Calculated properties

Compound & Symmetry & Method & Result \\
\hline
USbS & I4/mmm, #139 & N12 & volume of the unit cell 266.1 Å³; number of formula units Z 4; volume per atom 22.17 Å³ \\
LuScC3N6 & Cm & DFT (PBEsol) & unit cell volume 248.7 Å³; number of formula units Z 2; volume per atom 11.30 Å³ \\
monazite EuPO$_4$ & - & r2SCAN0 & cell volume 279.8 Å³; number of formula units Z 4; volume per atom 11.66 Å³ \\
Ba6Sr2Ir & Immm & r2SCAN meta-GGA & volume of the unit cell 1040 Å³; number of atoms in the cell 18 \\
MnSnO$_4$ & P2/c, #13 & PBE+U & conventional cell volume 131.0 Å³; number of atoms in the cell 12 \\
B1 VC & - & r2SCAN meta-GGA & cell volume V (Z = 4) 71.19 Å³; volume per atom 8.899 Å³ \\
Li$_2$Pd$_5$Si & Cmcm, #63 & r2SCAN meta-GGA & volume of the unit cell 448.3 Å³; number of formula units Z 4 \\
BaSiF$_6$ & Fm$\bar{3}$m, #225 & PET-MAD-S 1.6 (machine-learned potential) & conventional cell volume 631.3 Å³; number of formula units Z 4; volume per atom 19.73 Å³ \\
tetragonal perovskite SrHfO$_3$ & - & DFT (PBEsol) & volume of the conventional unit cell 270.1 Å³; number of atoms in the cell 20 \\
Ag$_2$ZrTi$_2$S$_6$ & P$\bar{3}$1m, #162 & r2SCAN meta-GGA & unit cell volume (Z = 1) 215.2 Å³ \\
Hf2V2C3 & C2/m & DFT (PBEsol) & volume of the conventional unit cell (Z = 2) 165.8 Å³; volume per atom 11.84 Å³ \\
Ag2InBS4 & I-4 & optPBE-vdW & conventional cell volume 334.5 Å³; number of atoms in the cell 16; volume per atom 20.91 Å³ \\